Computed values

formula & space group & case & functional & result \\
\hline
zircon-type ZrSiO4 & - & phosphorus-yttrium pair (P(Si)–Y(Zr)) & PBE0 & association energy for (P(Si)–Y(Zr))^{•} formed from P(Si)^{•} + Y(Zr)^{×} (positive if bound) 0.20 eV; association energy for (P(Si)–Y(Zr))^{×} formed from P(Si)^{•} + Y(Zr)′ (positive if bound) 0.45 eV; association energy for (P(Si)–Y(Zr))′′ formed from P(Si)′ + Y(Zr)′ (positive if bound) -0.03 eV \\
RbRhF6 & R-3 & - & r2SCAN shifted to the HSE06 gap & theoretical absorption onset relative to the band gap 0.04 eV; direct optical absorption onset E_onset at 10 μm⁻¹ 2.09 eV; theoretical maximum power conversion efficiency of a 0.5 μm thick solar cell from direct absorption 7.2 % \\
SnGeSi2 & I-42d & temperature: 300 & r²SCAN & c-axis lattice thermal conductivity at 300 K from the Boltzmann transport equation with r2SCAN 50.64 W/mK; r2SCAN gain in phonon thermal conductivity at 300 K with all elements monoisotopic 28.7 % \\
BaGa2Si2O8 & C2/c, #15 & - & revPBE & formation enthalpy -2.4 eV per atom \\
Sc3Zr & P21/m, #11 & - & r²SCAN & J_s 0.20 T; P(E_F) -4 % \\
Ti4FeCo3 & P4/mmm, #123 & - & r²SCAN & J_s 0.30 T; P(E_F) 62 % \\
CoNi3Si4 & R3 & +2% biaxial strain in the (11-20) plane & MACE-MPA-0 (machine-learned potential) & energy relative to the unstrained structure 8.269 meV per atom; mean in-plane stress (negative in compression) 5.861 GPa \\
α-TiNI & Pmmn, #59 & native iodine interstitial, atomic chemical potentials pinned by the products of host decomposition & r2SCAN+rVV10 with HSE06 band edges & defect formation energy of the +1 charge state for E_F at the valence band edge 1.79 eV; defect formation energy of the 0 charge state for E_F at the valence band edge 2.33 eV \\